trigonal Ti2MoCN2 in P3m1 (cell parameters taken from Ti2HfCN2) was studied in r2SCAN, where its density of states within about 0.2 eV of the Fermi level equals 0.503 states/eV per atom.